Simulation summary

DFT-r2SCAN gives Ga1 Mn1 in I4_1/amd a reflectivity for light of wavelength 450 nm of 50 %, a reflectivity for light of wavelength 550 nm of 54 %, a reflectivity for light of wavelength 633 nm of 57 % and a reflectivity for light of wavelength 650 nm of 56 %.

DD-r2SCANH predicts that C5H4N2O2 in P2_1/m (under 1 GPa) has a calculated band gap Eg of 6.1 eV.

DFT-r2SCAN gives Cr1 Rh1 Ti2 in P4/mmm a lightness in the CIE L*a*b* color space of 79, a CIE 1976 a* coordinate of 2, a yellowness (b*) of 0.00 and a C*ab of 2.

SevenNet-l3i5 (machine-learned potential) gives C substituting for O in ilmenite-type cadmium metastannate (on 1 of 24 sublattice sites) a ΔE_sub of 6.7 eV.

DFT-r2SCAN predicts that As1 Te3 V3 in P6_3/m has an energy above the convex hull of 38 meV per atom, a cohesive energy (E_coh) of 3.95 eV per atom, a density ρ of 5.96 g/cm³ and a formation energy with SOC of -0.559 eV per atom.

DFT-HSE06 predicts that Cu3 Ni2 in Immm (remark: doubtful) has a V/N of 12 A^3/atom.

r2SCAN+rVV10 with HSE06 band edges gives Cu3PSe4(010) [Pmn2_1] on BaMg2P2(0001) [P-3m1] a barrier height for holes going from Cu3PSe4 to BaMg2P2 of -0.0709 eV and a barrier height for electrons going from BaMg2P2 to Cu3PSe4 of -0.756 eV.

r2SCAN+rVV10 shifted to the HSE06 gap predicts that ordered Hg0.5Cd0.5InI2 in C2/m has a long-wavelength limit of the optical refractive index n∞ of 2.81, an optical dielectric constant of 7.91, an index of refraction n for 589 nm light of 3.36, a static electronic birefringence of 0.223, a Δn at 589 nm of 0.726 and an absorption threshold for vertical transitions at α = 1 μm⁻¹ of 1.98 eV.